Simulation summary

PbCd(SeO<sub>4</sub>)<sub>2</sub> in #148 by r2SCAN meta-GGA → energy above hull (E<sub>hull</sub>) 38 meV/atom, cohesive energy 3.62 eV/atom, crystal density 6.07 g/cm³, formation energy with SOC -0.946 eV/atom
Sr<sub>3</sub>PdAs<sub>2</sub> in #62 by r2SCAN+rVV10 → energy above hull (E<sub>hull</sub>) 7 meV/atom, cohesive energy 3.93 eV/atom, crystal density 5.22 g/cm³
K<sub>2</sub>PuSe<sub>3</sub> in #12 by r2SCAN+rVV10 → energy above hull (E<sub>hull</sub>) 0.0 meV/atom, cohesive energy 3.89 eV/atom, crystal density 5.08 g/cm³, formation energy with SOC -1.621 eV/atom
BaAlTaO<sub>5</sub> in #15 by r2SCAN meta-GGA → energy above hull (E<sub>hull</sub>) 39 meV/atom, cohesive energy 6.74 eV/atom, crystal density 6.26 g/cm³, formation energy with SOC -3.269 eV/atom
C<sub>12</sub>H<sub>15</sub>N<sub>7</sub>O<sub>2</sub> in #11 by r2SCAN+rVV10 → energy above hull (E<sub>hull</sub>) 138 meV/atom, cohesive energy 4.85 eV/atom, crystal density 1.56 g/cm³
Rb3Ac3NpS8 in R-3m by r2SCAN+rVV10 → energy above hull (E<sub>hull</sub>) 44 meV/atom, cohesive energy 5.00 eV/atom, crystal density 4.73 g/cm³, formation energy with SOC -2.095 eV/atom
K<sub>2</sub>HfSe<sub>3</sub> in #63 by r2SCAN+rVV10 → energy above hull (E<sub>hull</sub>) 27 meV/atom, cohesive energy 4.32 eV/atom, crystal density 4.35 g/cm³, formation energy with SOC -1.542 eV/atom
CuFe2InSe4 in I-42m by r2SCAN meta-GGA → energy above hull (E<sub>hull</sub>) 55 meV/atom, cohesive energy 3.65 eV/atom, crystal density 5.36 g/cm³